| compound | symmetry | functional | result |
|---|---|---|---|
| NaAs | F-43m | LAK | volume of the unit cell (Z = 4) 281.6 Å³; volume per atom 35.20 Å³ |
| Mn4Fe10AlB4 | P-4m2 | DFT (r2SCAN) | volume of the unit cell 198.2 Å³; number of atoms in the cell 19 |
| Pd3PtAg | C2/m | DFT (r2SCAN) | volume of the unit cell (20 atoms) 309.6 Å³; volume per atom 15.48 Å³ |
| YZrS2 | P63/mmc | DFT (r2SCAN) | volume of the unit cell 155.1 Å³; number of atoms in the cell 8; volume per atom 19.39 Å³ |